{"compound": "Si₅CGe₄", "space_group": "Imm2, orthorhombic", "method": "GFN1-xTB (tight binding)", "unit cell volume (Z = 2) [Å³]": 401.5, "volume per atom [Å³]": 20.07}
{"compound": "Ge₄Si", "space_group": "I4₁/amd, tetragonal", "method": "PBEsol", "conventional cell volume [Å³]": 443.4, "number of atoms in the cell": 20}
{"compound": "thorium(IV) nitride (Th₃N₄)", "space_group": "R3̄m, rhombohedral", "method": "r²SCANh", "volume of the unit cell (hexagonal axes, 21 atoms) [Å³]": 355.7, "volume per atom [Å³]": 16.94}
{"compound": "CsLaS2", "space_group": "R-3m", "method": "PBEsol", "cell volume V (hexagonal axes, 12 atoms) [Å³]": 378.2}
{"compound": "Y₃ThPSe₅", "space_group": "P2₁/m, monoclinic", "method": "r²SCAN+rVV10", "unit cell volume [Å³]": 491.2, "number of formula units Z": 2}
{"compound": "Ag₂SrCdCl₆ (silver strontium cadmium chloride)", "space_group": "R3, rhombohedral", "method": "MACE-MPA-0 (machine-learned potential)", "volume of the unit cell (hexagonal axes) [Å³]": 812.7, "number of atoms in the cell": 30, "volume per atom [Å³]": 27.09}
{"compound": "intermetallic InSc₂Ni", "space_group": "P4/mmm, tetragonal", "method": "BEEF-vdW", "cell volume [Å³]": 77.83, "number of formula units Z": 1}
{"compound": "KNaMgCdBi₂", "space_group": "Pmm2, orthorhombic", "method": "MACE-MPA-0 (machine-learned potential)", "cell volume [Å³]": 196.2, "number of formula units Z": 1}
{"compound": "HgZnSeS", "space_group": "R3m, rhombohedral", "method": "r²SCAN", "volume of the conventional unit cell (hexagonal axes) [Å³]": 290.3, "number of formula units Z": 3}
{"compound": "intermetallic La₃Y", "space_group": "P6₃/mmc, hexagonal", "method": "PET-OMAD-S (machine-learned potential)", "remark": "doubtful: it relaxed to a cell whose proportions differ from the given one's by over 8%", "unit cell volume [Å³]": 268.9, "number of formula units Z": 2, "volume per atom [Å³]": 33.62}
{"compound": "thallium manganese chloride (TlMnCl₃)", "space_group": "Pnma, orthorhombic", "method": "PBEsol", "volume of the unit cell (20 atoms) [Å³]": 482.3, "volume per atom [Å³]": 24.11}
{"compound": "MoBr₂Cl", "space_group": "Pmmn, orthorhombic", "method": "r²SCAN+rVV10", "cell volume V (16 atoms) [Å³]": 438.1}
{"compound": "MgAuZn₂Se₄ (magnesium gold zinc selenide)", "space_group": "I4̄2m, tetragonal", "method": "PBEsol", "unit-cell volume (16 atoms) [Å³]": 381.1}
{"compound": "intermetallic Zr₄Ta₄HgAu₃", "space_group": "I4mm, tetragonal", "method": "PBEsol", "volume of the conventional unit cell [Å³]": 453.8, "number of formula units Z": 2, "volume per atom [Å³]": 18.91}
{"compound": "intermetallic Ti₄TaAl₅", "space_group": "P4/mmm, tetragonal", "method": "EAM (force field)", "remark": "doubtful: it relaxed to a cell whose proportions differ from the given one's by over 8%", "volume of the unit cell [Å³]": 174.6, "number of formula units Z": 1}
{"compound": "intermetallic Ti₂MoPt", "space_group": "P4/mmm, tetragonal", "method": "HISS", "volume of the unit cell [Å³]": 61.61, "number of atoms in the cell": 4}